{"formula": "PdSCl2", "sg": "P-1, triclinic", "xc": "r²SCAN+rVV10", "electron effective mass at 8° from [1−10] [m_0]": 0.62, "effective mass m_n* for electrons 7° away from the c axis [m_0]": 2.5, "electron effective mass at 28° from [110] [m_0]": 16}
{"formula": "Ag3Mo3O9(AsO4)", "sg": "P-1, triclinic", "xc": "r²SCAN", "electron effective mass in a direction tilted 2 degrees from the a axis [m_0]": 4.7, "effective electron mass at 20° to the b* axis [m_0]": 37}
{"formula": "calcium hydride iodide", "sg": "P4/nmm, tetragonal", "xc": "r²SCAN+rVV10", "electron effective mass in the ab plane [m_0]": 0.58, "electron effective mass along the c axis [m_0]": 0.45}
{"formula": "C10H12O2", "sg": "P-1, triclinic", "xc": "r²SCAN+rVV10", "effective electron mass at 8° to the b* axis [m_0]": 1.2, "electron effective mass m* along a direction tilted 19° from the reciprocal axis a* [m_0]": 2.4, "effective mass m_n* for electrons 19° away from the c axis [m_0]": 6.7}
{"formula": "CsBeCl3", "sg": "C2/m, monoclinic", "xc": "r²SCAN+rVV10", "electron effective mass at 13° from [101] [m_0]": 0.43, "effective electron mass in the b direction [m_0]": 0.46, "electron effective mass at 24° from [10−1] [m_0]": 0.51}
{"formula": "yavapaiite-type BaGe(PO4)2", "xc": "r²SCAN", "effective electron mass in the b direction [m_0]": 0.47, "effective mass m_n* for electrons 29° away from the c axis [m_0]": 0.74, "electron effective mass m* along a direction tilted 29° from the reciprocal axis a* [m_0]": 0.92}
{"formula": "K2Cd2SeS2", "sg": "C2/m, monoclinic", "xc": "r²SCAN+rVV10", "electron effective mass at 22° from [101] [m_0]": 0.21, "effective electron mass in the b direction [m_0]": 0.29, "electron effective mass at 12° from [10−1] [m_0]": 0.37}
{"formula": "NaCoNp2O8", "sg": "Cmmm", "xc": "r²SCAN", "effective electron mass in the b direction [m_0]": 3.6, "electron effective mass m_e* along the a direction [m_0]": 8.8}
{"formula": "LaH2Br", "sg": "R-3m, rhombohedral", "xc": "r²SCAN+rVV10", "electron effective mass in the ab plane [m_0]": 1.8, "electron effective mass along the c axis [m_0]": 16}
{"formula": "C16H12BF4FeNO2", "sg": "P-1, triclinic", "xc": "r²SCAN+rVV10", "electron effective mass at 8° from [1−10] [m_0]": 18, "electron effective mass in a direction tilted 12 degrees from the perpendicular to the ab plane [m_0]": 39}
{"formula": "KNa2In3Cl6", "sg": "C2/m", "xc": "r²SCAN+rVV10", "effective electron mass in the b direction [m_0]": 0.60, "electron effective mass along the c axis [m_0]": 1.1, "conduction-band effective mass along the bc-plane normal [m_0]": 7.8}
{"formula": "CsAsP2O8", "sg": "R-3, rhombohedral", "xc": "r²SCAN", "electron effective mass in the ab plane [m_0]": 1.4, "electron effective mass along the c axis [m_0]": 2.2}
{"formula": "HoAgSe2", "sg": "I4_1md, tetragonal", "xc": "r²SCAN", "electron effective mass in the ab plane [m_0]": 0.29, "electron effective mass along the c axis [m_0]": 0.16}
{"formula": "tetracalcium aluminoferrite", "sg": "Pnma, orthorhombic", "xc": "r²SCAN+U", "electron effective mass along the c axis [m_0]": 26, "electron effective mass m_e* along the a direction [m_0]": 38}
{"formula": "Ca2V2O7", "sg": "C2/m", "xc": "r²SCAN", "electron effective mass in a direction tilted 17 degrees from the a axis [m_0]": 1.8, "electron effective mass in a direction tilted 17 degrees from the perpendicular to the ab plane [m_0]": 2.9, "effective electron mass in the b direction [m_0]": 34}
{"formula": "LaTi6O12", "sg": "Cm, monoclinic", "xc": "r²SCAN+U", "electron effective mass in a direction tilted 19 degrees from the a axis [m_0]": 4.1, "effective electron mass in the b direction [m_0]": 5.9, "electron effective mass in a direction tilted 19 degrees from the perpendicular to the ab plane [m_0]": 12}
{"formula": "VP2O7", "sg": "P2_1/c, monoclinic", "xc": "r²SCAN+U", "electron effective mass in a direction tilted 3 degrees from the a axis [m_0]": 14}
{"formula": "Na2Cu(CO3)(PO4)", "sg": "P21/m", "xc": "r²SCAN", "effective electron mass in the b direction [m_0]": 4.1, "electron effective mass m_e* along the a direction [m_0]": 9.4}
{"formula": "hexagonal gallium(II) sulfide", "xc": "r²SCAN+rVV10", "electron effective mass in the ab plane [m_0]": 0.45, "electron effective mass along the c axis [m_0]": 0.77}
{"formula": "RbCaCoCl5", "sg": "C2/c, monoclinic", "xc": "r²SCAN+U+rVV10", "effective electron mass in the b direction [m_0]": 12, "electron effective mass m* along a direction tilted 18° from the reciprocal axis a* [m_0]": 17, "effective mass m_n* for electrons 18° away from the c axis [m_0]": 33}
{"formula": "LaYCrN4", "sg": "P2_1/m, monoclinic", "xc": "r²SCAN", "effective electron mass in the b direction [m_0]": 1.1, "effective mass m_n* for electrons 4° away from the c axis [m_0]": 1.9, "electron effective mass m* along a direction tilted 4° from the reciprocal axis a* [m_0]": 5.8}
{"formula": "(H3O)SO3F", "sg": "Pnma, orthorhombic", "xc": "r²SCAN+rVV10", "electron effective mass m_e* along the a direction [m_0]": 0.54, "effective electron mass in the b direction [m_0]": 0.57, "electron effective mass along the c axis [m_0]": 0.60}
{"formula": "Sm2EuBeO5", "sg": "P2_1/c, monoclinic", "xc": "r²SCAN", "effective electron mass in the b direction [m_0]": 0.83, "electron effective mass at 11° from [101] [m_0]": 0.89, "electron effective mass at 26° from [10−1] [m_0]": 0.98}
{"formula": "BaCe(CO3)2F", "sg": "R-3m, rhombohedral", "xc": "r²SCAN+U", "electron effective mass in the ab plane [m_0]": 36}